NbNi3 (Pmmn) | r²SCAN | cell volume (8 atoms) 96.30 Å³
trigonal AlSiO3 (P-31m) | PBEsol | cell volume (10 atoms) 113.6 Å³
tetragonal VBiCa2O6 (I4/m) | PET-OMat-S (machine-learned potential) | cell volume (20 atoms) 268.9 Å³
rhombohedral CoFe2Mn (R-3m) | MEAM (force field) | cell volume (hexagonal axes) 141.1 Å³ | number of formula units Z 3 | volume per atom 11.76 Å³
orthorhombic CoRb3F6 (Immm) | r2SCAN+U | cell volume (Z = 2) 370.2 Å³
tetragonal CdMg2Te3 (I4/mmm) | r²SCAN | cell volume 324.4 Å³ | number of formula units Z 2
SiTe2 (Ibam) | LDA | cell volume (Z = 4) 370.9 Å³
hexagonal TbH3O3 | r²SCAN | cell volume 123.5 Å³ | number of atoms in the cell 14 | volume per atom 8.819 Å³
hexagonal AlLuLa2O6 (P-6m2) | MACE-MPA-0 (machine-learned potential) | cell volume (Z = 1) 150.4 Å³
tetragonal Pb3BeS4 (I-42m) | PBEsol | cell volume (Z = 2) 448.7 Å³
orthorhombic Ba2GeO6Te (P2_12_12_1) | HSE06 | cell volume (40 atoms) 727.6 Å³ | volume per atom 18.19 Å³
rhombohedral Ca2N (R-3m) | r²SCAN | cell volume (hexagonal axes) 215.4 Å³ | number of formula units Z 3 | volume per atom 23.94 Å³
BaSr2 (P-3m1) | r²SCAN | cell volume (Z = 1) 179.0 Å³
cubic GaAg3 (Pm-3m) | PET-OMAD-S (machine-learned potential) | cell volume (4 atoms) 65.35 Å³
Ba2NdTi3H3O6 (P63/mmc) | r²SCAN | cell volume 381.6 Å³ | number of atoms in the cell 30
tetragonal In5PdCa (P4/mmm) | PBEsol | cell volume (Z = 1) 162.0 Å³